ZrTaSn (I4/mmm) | r2SCAN | minimum Ta–Ta interatomic distance 2.87 Å | d_NN(Zr–Sn) 2.91 Å
Li2Sn2S3 (C2/m, #12) | r2SCAN+rVV10 | heat of formation -0.85 eV/atom
Gd2Re3B6 (C2/c, #15) | r2SCAN | bulk modulus B_0 231 GPa
SrPdSb (P-6m2, #187) | PBEsol | bulk modulus B_0 60 GPa
Zn2Mo3O8 (P63mc, #186), temperature: 900, bands: hse06, carriers: electrons, doping: 19 | strained cells' stresses (r2SCAN) | AMSET input longitudinal modulus 291 GPa
SrIrAl9 (P63/mmc, #194) | r2SCAN | unscreened Drude ħω_p 3.94 eV | minimum unscreened plasma energy over polarizations 3.87 eV | lowest plasmon energy 15.20 eV | quasi-static Q_LSPR (−ε_1/ε_2) at 633 nm 0.08 | solar absorptance α_s (opaque) 36 % | visible light transmission (VLT) through a 10 nm film 15 %
Y5Ir2In (I4/mcm, #140), 193Ir Mössbauer resonance | r2SCAN | Ir Mössbauer isomer shift with respect to iridium metal 2.45 mm/s
EuZnIO6 (P312, #149) | r2SCAN | occupation n_5p per I atom 1.4 | VBM-referenced center of mass of the occupied I 5p partial DOS -6.46 eV | occupation n_2p per O atom 5.0 | VBM-referenced center of mass of the occupied O 2p partial DOS -2.69 eV